First-principles data

Within r²SCAN+U+rVV10, LiMnIn2Cl5 in Cmc21 is found to have a Cl 3p-band center vs. VBM (occupied states) of -3.34 eV.
AlN (-1% [0001] uniaxial strain) was studied in HSE06+BSE, where its n(589 nm) with excitonic effects equals 2.222. When unstrained AlN (wurtzite, P63mc) is measured, the refractive index is 2.2 (300 K).
KCa₂YBr₈ in #10 was studied in r²SCAN+rVV10 shifted to the HSE06 gap, where its refractive index (589 nm, 33° from c) equals 1.79, its refractive index for 589 nm light polarised at an angle of 34° to the a-axis equals 1.82 and its refractive index for 589 nm light polarised parallel to the b-axis equals 1.82.
Ti3Cu in Pm-3n was studied in OFR2, where its density of electronic states g(E) within roughly 0.2 eV on either side of the Fermi level equals 1.190 states/eV per atom.
RbAlGeBr₆ in #149 was studied in PET-OMat-S (machine-learned potential), where its bulk elastic modulus equals 14 GPa.
CaMn₆SiO₁₂ in #142 was studied in r²SCAN+U, where its shear modulus equals 63 GPa and its Young's modulus E equals 169 GPa.
Within the study of a defect (r²SCAN, along one configuration coordinate), Mn on Lu's site in fergusonite LuNbO4 in C2/c is found to have a full width at half height of the defect luminescence band at 300 K of 0.73 eV and a Huang–Rhys parameter S of the defect center of 22.0.
SiGe₅N₈ in #6 was studied in mBJ, where its calculated min. direct gap equals 3.807 eV.
Within r²SCAN+rVV10 with HSE06 band edges, monolayer GaTe on Tl(10-10) (remark: this method failed a lab check: a barrier's change between two contacts, against spectra) is found to have a ΦBn of 0.41 eV and a ΦBp of 1.713 eV.
Antisite Li on the Mg sublattice in LiMg₂InSe₄ in #31 was studied in r²SCAN+rVV10 with HSE06 band edges, where its no-phonon line energy for electron trapping by the defect in charge state 0 equals 2.28 eV, its E_rel (e⁻ capture at q = 0) equals 0.55 eV, its average phonon energy ⟨ħω⟩ for electron trapping at a defect of charge 0 equals 28 meV, its lower-bound Huang-Rhys factor for capture of an electron by the defect with charge 0 equals 19.4, its classical barrier for nonradiative electron capture in the 0 charge state equals 1.37 eV and its PL peak position for radiative electron capture by the 0 charge state equals 1.73 eV.
Zr₁₁Rh₄B₂₅ in #164 was studied in r²SCAN, where its density equals 6.72 g/cm3, its ΔE vs. competing phases equals 48 meV atom⁻¹, its atomisation energy per atom equals 6.88 eV atom⁻¹ and its electronic density of states at the Fermi level N(EF) equals 0.19 per eV per atom.
Within r²SCAN, Ti₃Zn₅ in #65 is found to have a net magnetization of 0.00 Bohr magnetons per atom.